Calculated properties

Compound & Symmetry & Case & Method & Remark & Result \\
\hline
InMn2Pd5 & Pbam, No. 55 & - & r²SCAN & - & 5p-projected electron count per In site in the occupied bands 2.3; centroid of the occupied In 5p PDOS (E_F = 0) -3.59 eV \\
AgCrF6 & P-1, No. 2 & - & r2SCAN+U+rVV10 shifted to the HSE06 gap & - & static index of refraction (electronic only) 1.96; electronic dielectric constant 3.85; 589 nm refractive index 2.19; birefringence in the long-wavelength limit 0.204; double refraction for 589 nm light 0.275; photon energy hν at the 1 per micron onset of direct absorption 2.57 eV \\
FeIr3 & I4/mmm, No. 139 & - & r²SCAN & - & density of states at the Fermi level with spin-orbit coupling 0.64 per eV per atom; cohesion energy calculated with SO coupling 6.04 eV/atom \\
O2Pd & P-3m1, No. 164 & - & r2SCAN and r2SCAN+rVV10 & - & electronic dielectric constant 10.2; ionic permittivity 3.47; refractive index n 3.20; double refraction 1.438; optical reflectivity at photon energies below E_g 0.274; high-frequency polarizability α_∞ 6.01 Å³ per formula unit \\
As2BiMg4O12Sb & Amm2, No. 38 & - & r²SCAN & doubtful: the cell and its end members may not have kept one structure & enthalpy of mixing ΔH_mix from the Cmcm end members Mg2BiAsO6 and Mg2SbAsO6 -2.212 meV/atom \\
SrCuSbTe3 & P21/m & holes & r2SCAN + spin-orbit coupling & The undoped crystal's own electrons and holes change the coefficient by 10 μV/K or more up to 10¹⁹ per cm³ at 600 K and up to 10²⁰ at 900 K, and the second set's often at heavier doping and lower temperature too. Those values, of which some even have their sign reversed, hang on the gap, and on giving electrons and holes the same relaxation time. r2SCAN usually makes a gap too narrow. HSE06 gives these bands a gap of 0.89 eV & thermopower at 300 K for a doping level of 1e+18 cm⁻³ 603 uV/K; thermopower at 300 K for a doping level of 1e+19 cm⁻³ 405 uV/K; thermopower at 300 K for a doping level of 1e+20 cm⁻³ 204 uV/K; thermopower at 300 K for a doping level of 1e+21 cm⁻³ 3 uV/K \\
Ir2TiV & Cmcm, No. 63 & - & r²SCAN & - & 11 component of the elastic stiffness tensor in Voigt notation 411 GPa; 12 component of the elastic stiffness tensor in Voigt notation 191 GPa; 13 component of the elastic stiffness tensor in Voigt notation 182 GPa; 22 component of the elastic stiffness tensor in Voigt notation 371 GPa; 23 component of the elastic stiffness tensor in Voigt notation 195 GPa; 33 component of the elastic stiffness tensor in Voigt notation 361 GPa \\
Mo2Se6W & - & neutral missing Mo atom (V_Mo) (site 1 of 2) in a sheet, 27 atoms per supercell & PBEsol & - & thickness t measured between outermost atomic centres 3.493 Å; average nearest-neighbor outward relaxation at the defect site -0.089 Å; maximum displacement of a host atom from its unrelaxed position 0.204 Å \\
Ga4Ir2Ru & I4/mmm, No. 139 & - & r²SCAN & - & interband imaginary permittivity ε″ at 3 eV 12; interband imaginary permittivity ε″ at 5 eV 5.9 \\
MgNi2RhB & P4/mmm & - & r²SCAN & - & Re ε_r at 633 nm wavelength -11; imaginary dielectric function ε_2(633 nm) 21 \\
Ga4Sc3Zn7 & C2/m, No. 12 & - & r²SCAN & - & optical reflectivity R at 450 nm 56 %; optical reflectivity R at 550 nm 58 %; optical reflectivity R at 633 nm 58 %; optical reflectivity R at 650 nm 59 % \\
In7As3Sb4 & R3m & - & PET-MAD-S 1.6+D3(BJ) (machine-learned potential) & - & volume per atom 31.5 Å³ per atom \\
CuLiMgS4Sn & Pc, No. 7 & (101) surface plane & r²SCAN & - & E_surf 0.53 J m-2 \\
baddeleyite-type HfO2 & - & Hf-site Sn neighboring a Cu interstitial (Sn_Hf–Cu_i) & PBE0 & some electrons of Sn_Hf–Cu_i(-3) may be the host's own; the host may rearrange around Sn_Hf–Cu_i(-3) & transition level ε(-/3-) measured from the VBM 5.61 eV \\
ClHLu & R-3m, No. 166 & - & r2SCAN+rVV10 & - & 3p-projected electron count per Cl site in the occupied bands 5.3; centroid of the occupied Cl 3p PDOS (E_F = 0) -6.80 eV \\
O4SrTlV & P212121, No. 19 & - & r²SCAN & signs depend on the cell's orientation & piezoelectric strain coefficient d14 2.3 pC/N; piezoelectric strain coefficient d25 0.7 pC/N; piezoelectric strain coefficient d36 6.2 pC/N \\